Computed values

| Compound | Space group | Method | Result |
|---|---|---|---|
| HfZr2N4 | C2/m | HSE06 | unit cell volume 336.6 Å³; number of atoms in the cell 28 |
| CaGaN₃Si | No. 9 | HSE06 | cell volume V 288.7 Å³; number of atoms in the cell 24; volume per atom 12.03 Å³ |
| Hf-Li-In compound Hf₂LiIn | No. 123 | r²SCAN-L | conventional cell volume 78.62 Å³; number of atoms in the cell 4 |
| Pd₃Pt₃Sb₂Si | No. 189 | r2SCAN | cell volume V 150.8 Å³; number of atoms in the cell 9 |
| hcp Mo | - | PBE | cell volume V 32.24 Å³; number of atoms in the cell 2 |
| VNi2Zn | Cmmm | HSE06 | unit cell volume (8 atoms) 92.92 Å³ |
| CdHg₃Se₃Te | No. 160 | PBEsol | unit cell volume (hexagonal axes) 721.5 Å³; number of formula units Z 3 |
| Cs2KAuF6 | P4/m | r²SCAN+rVV10 | conventional cell volume 198.2 Å³; number of formula units Z 1 |
| CdCl₂O₂Sn₂ | No. 12 | rVV10 | cell volume 302.0 Å³; number of atoms in the cell 14; volume per atom 21.57 Å³ |
| HKP | No. 1 | r2SCAN | unit-cell volume (Z = 2) 152.1 Å³ |
| rubidium indium tungsten oxide RbInW₂O₈ | No. 164 | r2SCAN | unit cell volume 226.6 Å³; number of atoms in the cell 12 |
| LuAu3 | Pmmn | r2SCAN | cell volume V (8 atoms) 152.2 Å³ |